Simulation summary

Ni4Au3In2 in C2/m, monoclinic | DFT-HSE06 | cell volume (18 atoms) 267.2 Å³
FeNb2Ga2 in P4/mbm, tetragonal | DFT-PBEsol | cell volume 153.2 Å³ | number of formula units Z 2 | volume per atom 15.32 Å³
NbSSe in R3m, rhombohedral | PBE+D3(BJ) | cell volume (hexagonal axes, 9 atoms) 177.1 Å³
Ta2Ti4SnPb in C2, monoclinic | DFT-PBEsol | cell volume 573.5 Å³ | number of formula units Z 4